Calculated properties

GeNF (Cmc2_1, no. 36); r2SCAN+rVV10; nearest-neighbour Ge–F distance: 1.73 Å; nearest-neighbour Ge–N distance: 1.81 Å
C6H5FeO5S (C2/c, no. 15); r2SCAN+rVV10; nearest-neighbour H–C distance: 1.08 Å; nearest-neighbour C–O distance: 1.15 Å; nearest-neighbour Fe–C distance: 1.76 Å; nearest-neighbour C–S distance: 1.83 Å
TlGaHfBr6 (P-31c, no. 163); r2SCAN+rVV10; nearest-neighbour Hf–Br distance: 2.61 Å; nearest-neighbour Ga–Br distance: 3.04 Å; nearest-neighbour Tl–Br distance: 3.25 Å
AgCrTiS4 (P1); r²SCAN; nearest-neighbour Ti–S distance: 2.32 Å; nearest-neighbour Ag–S distance: 2.38 Å; nearest-neighbour Cr–S distance: 2.39 Å
Ti3N2 (R-3c, no. 167); r²SCAN; nearest-neighbour Ti–N distance: 2.07 Å
Cs5K3I8 (R-3m); r2SCAN+rVV10; nearest-neighbour K–I distance: 3.58 Å; nearest-neighbour Cs–I distance: 3.72 Å
CsHgI2F (P2_1/m, no. 11); r2SCAN+rVV10; nearest-neighbour Hg–F distance: 2.12 Å; nearest-neighbour Hg–I distance: 2.68 Å; nearest-neighbour Cs–F distance: 2.83 Å
Sc3MgRu (Pmma, no. 51); r²SCAN; nearest-neighbour Sc–Ru distance: 2.71 Å; first-neighbor distance r(Mg–Mg): 3.17 Å
Mn4TiS8 (R-3m); r²SCAN; nearest-neighbour Mn–S distance: 2.39 Å; nearest-neighbour Ti–S distance: 2.43 Å
La2Ni3PtGa4 (P-4m2, no. 115); r²SCAN; nearest-neighbour Ni–Ga distance: 2.42 Å; nearest-neighbour Pt–Ga distance: 2.50 Å; nearest-neighbour La–Ni distance: 3.21 Å
C12H8N2NaO8P (P-1, no. 2); r2SCAN+rVV10; nearest-neighbour C–H distance: 1.08 Å; nearest-neighbour O–N distance: 1.23 Å; nearest-neighbour C–O distance: 1.35 Å; first-neighbor distance r(C–C): 1.38 Å; nearest-neighbour P–O distance: 1.48 Å; nearest-neighbour Na–O distance: 2.22 Å
Ba2MgAlSi2 (Ibam); r²SCAN; nearest-neighbour Al–Si distance: 2.64 Å; nearest-neighbour Mg–Si distance: 2.76 Å; nearest-neighbour Ba–Si distance: 3.33 Å
Eu3TcO6 (R-3, no. 148); r²SCAN; nearest-neighbour Tc–O distance: 2.02 Å; nearest-neighbour Eu–O distance: 2.33 Å
1T-LiTiS2 (P-3m1, no. 164); r²SCAN; nearest-neighbour Ti–S distance: 2.48 Å; nearest-neighbour Li–S distance: 2.59 Å
K2NaSbSe4 (I-42m, no. 121); r2SCAN+rVV10; nearest-neighbour Sb–Se distance: 2.50 Å; nearest-neighbour Na–Se distance: 2.94 Å; nearest-neighbour K–Se distance: 3.30 Å
TiFe2Al5 (I4/mmm, no. 139); r²SCAN; nearest-neighbour Fe–Al distance: 2.57 Å; nearest-neighbour Ti–Al distance: 2.72 Å
C11H19NO6 (P2_1, no. 4); r2SCAN+rVV10; nearest-neighbour H–N distance: 1.01 Å; nearest-neighbour C–H distance: 1.08 Å; nearest-neighbour C–O distance: 1.21 Å
ZnIn2Te2Se2 (C2, no. 5); r2SCAN+rVV10; nearest-neighbour Zn–Se distance: 2.48 Å; nearest-neighbour In–Se distance: 2.62 Å; nearest-neighbour Zn–Te distance: 2.65 Å
Sr3Bi2 (I-42d, no. 122); r2SCAN+rVV10; nearest-neighbour Sr–Bi distance: 3.29 Å
SrBiF6 (R-3m, no. 166); r2SCAN+rVV10; nearest-neighbour Bi–F distance: 2.13 Å; nearest-neighbour Sr–F distance: 2.64 Å
La5Pt2Sb (I4/mcm); r²SCAN; nearest-neighbour La–Pt distance: 3.04 Å; nearest-neighbour La–Sb distance: 3.48 Å
FeCo2 (C2/m, no. 12); r²SCAN; nearest-neighbour Fe–Co distance: 2.43 Å
C15H9F5N2O3 (P-1, no. 2); r2SCAN+rVV10; nearest-neighbour H–N distance: 1.02 Å; nearest-neighbour C–H distance: 1.08 Å; nearest-neighbour O–N distance: 1.22 Å; nearest-neighbour C–O distance: 1.23 Å; nearest-neighbour C–F distance: 1.32 Å; first-neighbor distance r(C–C): 1.38 Å
double perovskite Ca2FeSbO6; r2SCAN+U; nearest-neighbour Sb–O distance: 1.98 Å; nearest-neighbour Fe–O distance: 2.02 Å; nearest-neighbour Ca–O distance: 2.33 Å